Computed values

Q: What does r2SCAN meta-GGA give for Sc12AgIn3 intermetallic (P4/mmm)?
A: The plasma frequency is 2.01 eV, the rms Fermi velocity is 2.11 ×10⁵ m/s, the resistivity times mean free path is 29.0 ×10⁻¹⁶ Ω m², the lowest plasma frequency is 1.81 eV, the highest plasma frequency is 2.10 eV and the resistivity times mean free path along best axis is 26.2 ×10⁻¹⁶ Ω m².

Task: estimate the HSE06 hybrid DFT result for Pd(SeO3)2 (P2_1/c).
Answer: theoretical band gap 2.83 eV

Q: What does r2SCAN+rVV10 give for PrLuSe3 (Cmcm)?
A: The mean Bader charge (Pr) is 1.89 e, the mean Bader charge (Lu) is 1.91 e and the mean Bader charge (Se) is -1.27 e.

Task: estimate the r2SCAN meta-GGA result for GaPO2S2 (C2) (remark: signs depend on the cell's orientation).
Answer: Pockels coefficient (r52) 0.74 pm/V and Pockels coefficient (r63) 0.32 pm/V

Q: What does r2SCAN meta-GGA give for LaAuAl3 intermetallic (I4mm)?
A: The volume is 20.8 Å³/atom.

Task: estimate the HSE06 hybrid DFT result for LaCr2Si2C (P4/mmm).
Answer: lowest optical phonon at the zone centre (negative if imaginary) 169.8 cm⁻¹

Q: What does r2SCAN+rVV10 give for potassium plutonium zirconium telluride (K4Pu3ZrTe8) (R-3m)?
A: The magnetic moment is 1.00 μB/atom.

Q: What does LAK give for lithium gallium bromide (Li4GaBr5) (I4/m)?
A: The hole mass (harmonic mean over directions) is 0.519 m_e.

Task: estimate the r2SCAN meta-GGA result for CaCu2AlSi (Imm2).
Answer: interband ε2 (3 eV) 12 and interband ε2 (5 eV) 6.6

Task: estimate the r2SCAN+rVV10 result for C10H20N6NiO8S2 (P-1).
Answer: nearest neighbours (N–H) 1.02 Å, nearest neighbours (O–H) 1.05 Å, nearest neighbours (C–H) 1.09 Å, nearest neighbours (C–O) 1.24 Å, nearest neighbours (C–N) 1.32 Å and nearest neighbours (C–S) 1.72 Å

Q: What does r2SCAN meta-GGA give for LiCe(CN2)2 (P21/m)?
A: The electrons per atom (filled shells, Ce 5d) is 1.3, the band centre from the valence band top (filled shells, Ce 5d) is -5.63 eV, the electrons per atom (filled shells, Ce 4f) is 1.2, the band centre from the valence band top (filled shells, Ce 4f) is -0.29 eV, the electrons per atom (filled shells, C 2p) is 1.9 and the band centre from the valence band top (filled shells, C 2p) is -6.59 eV.

Task: estimate the r2SCAN+rVV10 with HSE06 band edges result for Mg3P2 (110) (Ia-3) on top of TlSbTe2 (10-11) (R-3m).
Answer: valence offset (film less substrate) -1.17 eV